Within HSE06, the Ca_i defect in melt-quenched amorphous SiN1.333 (remark: this method failed its lab check in oxides; a learned potential made the glass; the carrier often lies away from the defect) is found to have a standard deviation over sites of the transition level above valence band (+2/+1) of 0.44 eV, a standard deviation over sites of the transition level above valence band (+1/0) of 0.42 eV and a standard deviation over sites of the transition level above valence band (+2/0) of 0.41 eV.